Computed values

Crystal & Method & Remark & Result \\
\hline
hexagonal Zr$_{2}$N$_{2}$S(0001) covered by hexagonal VP(10$\bar{1}$0) & r²SCAN+rVV10 & this method failed a lab check: work of separation & work of interfacial separation 1.54 J m⁻² \\
Pb(111) deposited on Nb$_{2}$C(01$\bar{1}$1) (anti-CdI2 structure) & r²SCAN+rVV10 & - & work of separation (WoS) 1.85 J m⁻²; work of adhesion W$_{ad}$ (at most 2γ_metal) 0.93 J m⁻²; wetting angle θ 0 °; interface distance d$_{int}$ 2.41 Å \\
W(100) [Im$\bar{3}$m] covered by cubic Bi$_{2}$Ru$_{2}$O$_{7}$(100) & r²SCAN+rVV10 & - & work of interfacial separation 4.04 J m⁻²; shortest interfacial contact distance 1.90 Å; work function difference (film minus the substrate) 0.444 eV \\
Fddd TiGe2(111) on P63mc ZnS(10-10) [4H polytype] & r²SCAN+rVV10 & this method failed a lab check: work of separation & work of interfacial separation 0.66 J m⁻² \\
hexagonal Pt$_{2}$Ge(10$\bar{1}$0) covered by tetragonal FePt(100) & r²SCAN+rVV10 & - & work of interfacial separation 3.68 J m⁻²; shortest interfacial contact distance 2.38 Å; work function difference (film minus the substrate) -0.0853 eV \\
P63/mmc Zr(10-10) on Fm-3m SrO(100) & r²SCAN+rVV10 & this method failed a lab check: work of separation & work of interfacial separation 1.32 J m⁻² \\
Pnma BaCu2S2(001) on P-3m1 CaMg2Sb2(0001) & r²SCAN+rVV10 & - & work of interfacial separation 1.32 J m⁻²; shortest interfacial contact distance 2.47 Å \\
orthorhombic Ni$_{3}$B(011) covered by tetragonal TiAl$_{3}$(112) & r²SCAN+rVV10 & - & work of interfacial separation 4.37 J m⁻²; shortest interfacial contact distance 2.28 Å; work function difference (film minus the substrate) -0.654 eV \\
monoclinic AlNbO$_{4}$(110) covered by cubic ZnTe(110) & r²SCAN+rVV10 & - & work of interfacial separation 0.459 J m⁻²; shortest interfacial contact distance 2.05 Å; interfacial dipole 0.253 eV \\
rhombohedral CdCl$_{2}$(0001) covered by cubic Co$_{2}$FeAl(111) & r²SCAN+rVV10 & this method failed a lab check: work of separation & work of interfacial separation 0.643 J m⁻² \\
La(111) deposited on Al-terminated Ti$_{2}$AlN(0001) (211 MAX structure) & r²SCAN+rVV10 & this method failed its lab check & work of separation (WoS) 2.41 J m⁻²; work of adhesion W$_{ad}$ (at most 2γ_metal) 1.70 J m⁻²; wetting angle θ 0 ° \\
orthorhombic Ba$_{2}$PdF$_{6}$(100) covered by cubic PtAs$_{2}$(100) & r²SCAN+rVV10 & - & work of interfacial separation 0.775 J m⁻²; shortest interfacial contact distance 2.25 Å; interfacial dipole 0.440 eV \\
tetragonal AlInAs$_{2}$(100) [zincblende (110)] covered by tetragonal InGaP$_{2}$(112) [zincblende (110)], coincidence cell 4 & r²SCAN+rVV10 & - & work of separation (WoS) 1.82 J m⁻²; shortest interfacial contact distance 2.38 Å; interfacial dipole -0.04 eV \\
cubic ScPd$_{3}$(110) covered by monoclinic MoTe$_{2}$(001) & r²SCAN+rVV10 & - & work of interfacial separation 1.55 J m⁻²; shortest interfacial contact distance 2.52 Å; work function difference (film minus the substrate) 0.165 eV \\
rhombohedral Ba$_{3}$W$_{2}$O$_{9}$(01$\bar{1}$2) covered by cubic K$_{3}$AuO(110) & r²SCAN+rVV10 & - & work of interfacial separation 0.65 J m⁻²; shortest interfacial contact distance 2.34 Å; interfacial dipole -1.63 eV \\
SiO$_{2}$(001) [I$\bar{4}$2d] covered by tetragonal Pt$_{2}$Si(101) & r²SCAN+rVV10 & this method failed a lab check: work of separation & work of interfacial separation 1.60 J m⁻² \\
cubic ScPt(110) covered by tetragonal NbIr(100) & r²SCAN+rVV10 & - & work of interfacial separation 3.91 J m⁻²; shortest interfacial contact distance 2.59 Å; work function difference (film minus the substrate) 0.82 eV \\
NiAl(110) deposited on W$_{5}$Si$_{3}$(101) (W5Si3 structure) & r²SCAN+rVV10 & - & work of separation (WoS) 3.45 J m⁻²; work of adhesion W$_{ad}$ (at most 2γ_metal) 3.45 J m⁻²; wetting angle θ 43 °; interface distance d$_{int}$ 1.95 Å \\
P-3m1 Ba3MgNb2O9(01-11) on P-3m1 MgAl2C2(0001), fit 2 & r²SCAN+rVV10 & - & work of interfacial separation 1.87 J m⁻²; shortest interfacial contact distance 1.86 Å; interfacial dipole 0.00578 eV \\
cubic CdTe(110) covered by orthorhombic SrHfO$_{3}$(001) & r²SCAN+rVV10 & - & work of interfacial separation 0.670 J m⁻²; shortest interfacial contact distance 2.19 Å; interfacial dipole -0.316 eV \\
R-3m Pt3Te4(0001) on Pm-3m Ni3Ge(100), fit 2 & r²SCAN+rVV10 & - & work of interfacial separation 2.55 J m⁻²; shortest interfacial contact distance 2.35 Å; work function difference (film minus the substrate) -0.266 eV \\
hexagonal AlN(11$\bar{2}$0) covered by cubic CoSi$_{2}$(110) & r²SCAN+rVV10 & this method failed a lab check: work of separation & work of interfacial separation 2.38 J m⁻² \\
tetragonal Bi$_{2}$O$_{2}$Te(112) covered by cubic NdHg(100) & r²SCAN+rVV10 & this method failed a lab check: work of separation & work of interfacial separation 0.936 J m⁻² \\
Fm-3m Au(111) on R-3m RbLaS2(0001) & r²SCAN+rVV10 & this method failed a lab check: work of separation & work of interfacial separation 0.349 J m⁻² \\